Computed values

* CoFeO₂ [P2₁/m, no. 11]: r2SCAN unit cell volume (Z = 2) 74.96 Å³
* Hf₅Te₈ [C2/m, no. 12]: r2SCAN unit cell volume (Z = 2) 747.6 Å³, volume per atom 28.75 Å³
* Rb2NaGeAs2 [Ibam]: r2SCAN+rVV10 unit cell volume (Z = 4) 705.4 Å³
* Na2S2O6 [C2/m]: PBE unit cell volume 275.6 Å³, number of atoms in the cell 20
* BaMn₄SiP₂ [P4/mmm, no. 123]: r2SCAN unit cell volume 156.4 Å³, number of atoms in the cell 8
* farringtonite magnesium phosphate: vdW-DF3-opt2 unit cell volume 319.3 Å³, number of formula units Z 2
* trigonal tellurium [P3₁21, no. 152]: MACE-MPA-0 (machine-learned potential) (remark: doubtful: it relaxed to a cell whose proportions differ from the given one's by over 8%) unit cell volume (3 atoms) 97.86 Å³
* Ca2CeIr [Cmcm]: HSE06 unit cell volume (Z = 4) 507.6 Å³